Simulation summary

Calculations on Ga2Al2S2Te3Se in P1, triclinic with r2SCAN yield a volume of the conventional unit cell of 281.6 Å³ and a number of formula units Z of 1.

With r2SCAN, we obtain for Li2CaH4 in I4_1/amd, tetragonal a volume of the conventional unit cell (Z = 4) of 294.0 Å³.

Calculations on Y2Sc3N5 in C2/m with PET-MAD-S 1.6 (machine-learned potential) yield a volume of the conventional unit cell of 254.5 Å³ and a number of atoms in the cell of 20.

With PET-MAD-S 1.6 (machine-learned potential), we obtain for V2GaC in R-3m a volume of the conventional unit cell (hexagonal axes, Z = 3) of 142.5 Å³ and a volume per atom of 11.87 Å³.

Calculations on C10H4As2S2 in P2_1/c, monoclinic with r2SCAN+D3(BJ) yield a volume of the conventional unit cell of 538.3 Å³ and a number of formula units Z of 2.

Calculations on FeNi6Cu in P4/mmm, tetragonal with LDA yield a volume of the conventional unit cell of 81.61 Å³ and a number of formula units Z of 1.

With HSE06, we obtain for ilmenite-type LiNbO3 in R-3, rhombohedral a volume of the conventional unit cell (hexagonal axes, Z = 6) of 334.5 Å³ and a volume per atom of 11.15 Å³.

Calculations on Sc2Co5IrB4 in Cmmm with HSE03 yield a volume of the conventional unit cell (Z = 2) of 250.9 Å³.

Calculations on TiGeO4 in C222_1, orthorhombic with MACE-MPA-0 (machine-learned potential) yield a volume of the conventional unit cell of 476.8 Å³ and a number of formula units Z of 4.

With HISS, we obtain for PdGe3P2 in P1, triclinic a volume of the conventional unit cell (Z = 2) of 219.2 Å³.

With PBEsol, we obtain for TiCuPtAl in F-43m, cubic a volume of the conventional unit cell (16 atoms) of 225.7 Å³.

Calculations on GaSb in P4_2/mnm, tetragonal with PBEsol yield a volume of the conventional unit cell of 241.8 Å³, a number of atoms in the cell of 8 and a volume per atom of 30.23 Å³.

Calculations on CuFeS2 in P1, triclinic with r2SCAN yield a volume of the conventional unit cell of 360.8 Å³ and a number of formula units Z of 5.

Calculations on AuAlClBr3 in P1 with PET-OMAD-S+D3(BJ) (machine-learned potential) yield a volume of the conventional unit cell (6 atoms) of 166.8 Å³.

With r2SCAN, we obtain for Ag2Cu3O6 in P-1, triclinic a volume of the conventional unit cell of 132.3 Å³ and a number of formula units Z of 1.

With r2SCAN, we obtain for Tl4(TeO3)3 in P3_1, trigonal a volume of the conventional unit cell (48 atoms) of 960.5 Å³.

Calculations on PtPd2Al in Fmmm, orthorhombic with PBEsol yield a volume of the conventional unit cell of 460.1 Å³, a number of formula units Z of 8 and a volume per atom of 14.38 Å³.

With r2SCAN, we obtain for MgSiO3 in P21 a volume of the conventional unit cell of 136.1 Å³, a number of formula units Z of 2 and a volume per atom of 13.61 Å³.

Calculations on Y2BiTe in R-3m, rhombohedral with r2SCAN+rVV10 yield a volume of the conventional unit cell (hexagonal axes) of 360.7 Å³ and a number of formula units Z of 3.

With LDA, we obtain for ordered Ge0.5Sn0.5TaC in P3m1, trigonal a volume of the conventional unit cell of 98.23 Å³ and a number of atoms in the cell of 6.

With r2SCAN, we obtain for Mg2Cd4S4TeSe in Cm, monoclinic a volume of the conventional unit cell (24 atoms) of 638.7 Å³.

With PET-OMat-S (machine-learned potential), we obtain for CoNi4Ag3 in Cmmm a volume of the conventional unit cell of 213.4 Å³ and a number of atoms in the cell of 16.

Calculations on AgBrCl in I4/mmm, tetragonal with r2SCAN+rVV10 yield a volume of the conventional unit cell (Z = 4) of 312.7 Å³ and a volume per atom of 26.06 Å³.

Calculations on rock-salt LiBr in Fm-3m, cubic with r2SCAN yield a volume of the conventional unit cell of 162.5 Å³, a number of formula units Z of 4 and a volume per atom of 20.31 Å³.